{"compound": "amorphous silicon-nitrogen-oxygen (36.4 at.% Si, 18.2 at.% N and 45.5 at.% O)", "system": "iron-for-silicon substitution (Fe(Si)), mean over sites", "method": "DFT-r2SCAN", "remark": "the same calculation in HSE06 failed its lab check in oxides; a learned potential made the glass", "transition level above valence band (+1/0) [eV]": -0.26, "transition level above valence band (0/-1) [eV]": 0.85, "transition level above valence band (-1/-2) [eV]": 3.94}
{"compound": "Cs2Rb3Br5", "space_group": "C2/m, No. 12", "system": "barium-for-cesium substitution (Ba(Cs))", "method": "DD-RSH-CAM", "transition level above valence band (+1/0) [eV]": 7.20, "transition level below conduction band (+1/0) [eV]": 0.21}
{"compound": "La6MoO12", "space_group": "R-3, No. 148", "system": "lanthanum self-interstitial (La(i))", "method": "DFT-HSE06", "remark": "further charges may be stable", "transition level above valence band (+3/+2) [eV]": 2.43, "transition level below conduction band (+3/+2) [eV]": 1.30, "transition level above valence band (+2/+1) [eV]": 2.91, "transition level below conduction band (+2/+1) [eV]": 0.81}
{"compound": "BaIn2O4", "space_group": "P2_1/m, No. 11", "system": "vacancy on the indium sublattice (V(In)), site 2e at 0.84 0.25 0.89", "method": "DFT-HSE06", "transition level above valence band (+3/+2) [eV]": 0.50, "transition level below conduction band (+3/+2) [eV]": 3.21}
{"compound": "indium gallium zinc oxide", "space_group": "P2/m, No. 10", "system": "nitrogen-for-oxygen substitution next to a zinc antisite on the gallium site (N(O)–Zn(Ga)), an ordered alloy", "method": "PBE0", "remark": "the host may rearrange around N_O–Zn_Ga(+4); N_O–Zn_Ga(+4) may not be converged; N_O–Zn_Ga(+3) may not be converged", "transition level above valence band (+4/+3) [eV]": 0.96}
{"compound": "LiTiF5", "space_group": "C2/c, No. 15", "system": "magnesium-for-lithium substitution (Mg(Li))", "method": "r²SCAN with HSE06 band edges", "remark": "further charges may be stable", "transition level above valence band (+1/0) [eV]": 4.34, "transition level below conduction band (+1/0) [eV]": 2.04}
{"compound": "diamond cubic elemental silicon", "space_group": "Fd-3m, No. 227", "system": "substitutional arsenic impurity (As(Si))", "measured": "Si (Fd-3m): defect level below the conduction band 0.054 eV (for As, donor, shallow); Si (diamond, Fd-3m): defect level below the conduction band 0.054 eV (for As, donor)", "method": "DFT-HSE06", "remark": "further charges may be stable", "transition level above valence band (+1/0) [eV]": 1.12, "transition level below conduction band (+1/0) [eV]": 0.03}
{"compound": "MgBeS2", "space_group": "I-42d, No. 122", "system": "magnesium antisite on the beryllium site (Mg(Be))", "method": "DD-RSH-CAM", "transition level above valence band (+2/0) [eV]": 0.18, "transition level below conduction band (+2/0) [eV]": 4.82}
{"compound": "NaBa3TaO6", "space_group": "R-3c, No. 167", "system": "sodium antisite on the barium site (Na(Ba))", "method": "DFT-HSE06", "remark": "further charges may be stable", "transition level above valence band (+1/-1) [eV]": 0.82, "transition level below conduction band (+1/-1) [eV]": 4.10}
{"compound": "magnesium carbodiimide", "space_group": "R-3m, No. 166", "system": "scandium-for-magnesium substitution (Sc(Mg))", "method": "DD-RSH-CAM", "remark": "further charges may be stable", "transition level above valence band (+1/-1) [eV]": 4.96, "transition level below conduction band (+1/-1) [eV]": 1.78, "transition level above valence band (-1/-2) [eV]": 5.49, "transition level below conduction band (-1/-2) [eV]": 1.24, "transition level above valence band (-2/-3) [eV]": 6.32, "transition level below conduction band (-2/-3) [eV]": 0.41}
{"compound": "CdGaSbSe", "space_group": "R3m, No. 160", "system": "interstitial hydrogen atom (H(i))", "method": "r²SCAN+rVV10 with HSE06 band edges", "transition level above valence band (+1/-1) [eV]": 0.76, "transition level below conduction band (+1/-1) [eV]": 0.20}
{"compound": "InGa3As4", "space_group": "P-43m", "system": "interstitial As", "method": "DFT-HSE06", "transition level above valence band (+1/0) [eV]": 1.00, "transition level below conduction band (+1/0) [eV]": 0.00}
{"compound": "Ag3AuSe2", "space_group": "I4132", "system": "interstitial H", "method": "DD-RSH-CAM", "transition level above valence band (+1/0) [eV]": 0.94, "transition level below conduction band (+1/0) [eV]": 0.00}
{"compound": "ScPSe3S", "space_group": "P-1, No. 2", "system": "selenium self-interstitial (Se(i))", "method": "r²SCAN+rVV10 with HSE06 band edges", "remark": "further charges may be stable", "transition level above valence band (+2/+1) [eV]": 0.53, "transition level below conduction band (+2/+1) [eV]": 1.47, "transition level above valence band (+1/0) [eV]": 0.74, "transition level below conduction band (+1/0) [eV]": 1.26}
{"compound": "CuAuSe4", "space_group": "P2_1/m, No. 11", "system": "vacancy on the copper sublattice (V(Cu))", "method": "DFT-HSE06", "transition level above valence band (0/-1) [eV]": 0.03, "transition level below conduction band (0/-1) [eV]": 0.46}
{"compound": "zinc orthosilicate", "space_group": "I-42d, No. 122", "system": "phosphorus-for-silicon substitution (P(Si))", "method": "r²SCAN with HSE06 band edges", "transition level above valence band (+1/0) [eV]": 4.67, "transition level below conduction band (+1/0) [eV]": 0.06}
{"compound": "LiGaSi2O6", "space_group": "C2/c", "system": "Al on Si's site", "method": "r²SCAN with HSE06 band edges", "remark": "The perfect crystal gains by a distortion that a defect or a carrier set off in another calculation, so it is probably unstable at 0 K, and these numbers are for the undistorted form", "transition level above valence band (0/-1) [eV]": 1.55, "transition level below conduction band (0/-1) [eV]": 4.97}
{"compound": "LaTa3O9", "space_group": "Pnma", "system": "Zr on La's site", "method": "DFT-HSE06", "remark": "further charges may be stable", "transition level above valence band (+1/0) [eV]": 4.27, "transition level below conduction band (+1/0) [eV]": 0.02}
{"compound": "Ba3Sn2O7", "space_group": "I4/mmm, No. 139", "system": "barium antisite on the tin site (Ba(Sn))", "method": "DFT-HSE06", "remark": "further charges may be stable", "transition level above valence band (+2/+1) [eV]": 1.12, "transition level below conduction band (+2/+1) [eV]": 2.42, "transition level above valence band (+1/-1) [eV]": 1.29, "transition level below conduction band (+1/-1) [eV]": 2.25, "transition level above valence band (-1/-2) [eV]": 1.68, "transition level below conduction band (-1/-2) [eV]": 1.86}
{"compound": "Zn2Sn2As3P", "space_group": "C2, No. 5", "system": "aluminum-for-zinc substitution (Al(Zn))", "method": "r²SCAN+rVV10 with HSE06 band edges", "transition level above valence band (+1/0) [eV]": 0.96, "transition level below conduction band (+1/0) [eV]": 0.00}
{"compound": "CuMg2AlSe4", "space_group": "I-42m", "system": "Er on Cu's site", "method": "r²SCAN with HSE06 band edges", "remark": "4f levels left out", "transition level above valence band (+2/+1) [eV]": 1.77, "transition level below conduction band (+2/+1) [eV]": 0.94}
{"compound": "monazite-type BiPO4", "space_group": "P21/c", "system": "interstitial H", "method": "r²SCAN with HSE06 band edges", "transition level above valence band (+1/-1) [eV]": 4.31, "transition level below conduction band (+1/-1) [eV]": 1.02}
{"compound": "amorphous zirconium-oxygen (33.3 at.% Zr and 66.7 at.% O)", "system": "interstitial hydrogen atom (H(i)), mean over sites", "method": "DFT-HSE06", "remark": "this method failed its lab check; a learned potential made the glass; the carrier often lies away from the defect", "transition level above valence band (+1/0) [eV]": 4.52, "transition level below conduction band (+1/0) [eV]": 0.69, "transition level above valence band (0/-1) [eV]": 3.23, "transition level below conduction band (0/-1) [eV]": 1.98}
{"compound": "alpha-quartz silicon dioxide", "system": "hafnium-for-silicon substitution next to a vacancy on the oxygen sublattice (Hf(Si)–V(O))", "method": "DFT-HSE06", "remark": "Hf_Si–v_O(+2) may not be converged", "transition level above valence band (+2/0) [eV]": 3.23, "transition level below conduction band (+2/0) [eV]": 4.56}